First-principles data

Task: estimate the r2SCAN result for orthorhombic PbNb$_6$S$_{16}$ [Amm2] (at 2 GPa).
Answer: longest Pb–neighbour distance in the first coordination sphere 3.194 angstrom and (V − V$_0$)/V$_0$ -4.127 %

Task: estimate the r2SCAN result for the Si_Y–Y_Si double antisite in CrB-type yttrium monosilicide (charge: 0) (remark: ends as another defect, in which an exchanged atom lies far from the site that it was given).
Answer: ΔE for site exchange of a nearby atom pair 5.03 eV

Q: What does r2SCAN give for rhombohedral BaIr$_2$PdGa$_4$ [R$\bar{3}$m]?
A: The unscreened free-electron (Drude) plasma energy is 4.57 eV, the lowest principal unscreened plasma frequency is 1.86 eV, the lowest plasmon energy is 12.76 eV, the plasmonic quality factor −ε$_1$/ε$_2$ at 633 nm is 0.31, the fraction of incident sunlight absorbed by an opaque specimen is 41 % and the daylight transmission at 10 nm thickness is 32 %.

Q: What does r²SCAN+rVV10 give for Na2HfCl6 [R-3]?
A: The phonon free energy at 50 K is 30 meV/atom, the phonon free energy at 100 K is 25 meV/atom, the phonon free energy at 200 K is 4 meV/atom, the phonon free energy at 298 K is -29 meV/atom, the phonon free energy at 600 K is -170 meV/atom and the phonon free energy at 1000 K is -416 meV/atom.

Q: What does r2SCAN give for Ta4NbCr [P4/mmm]?
A: The bulk modulus B$_0$ is 194 GPa.

Q: What does r2SCAN give for Ca2Pd3Ga4 [Cmce]?
A: The resistivity–mean free path product along the worst axis is 19.4 ×10⁻¹⁶ Ω m².

Task: estimate the r²SCAN+rVV10 on a learned potential's paths result for Te migration by the vacancy mechanism in hexagonal GeSb4Te7 [P-3m1] (charge: -2, path: the easiest).
Answer: E$_{mig}$ 0.99 eV

Task: estimate the HSE06 with spin–orbit coupling result for orthorhombic BaYCuSeS$_2$ [Cmcm].
Answer: S (undoped, τ ∝ 1/DOS, 900 K) -764 μV/K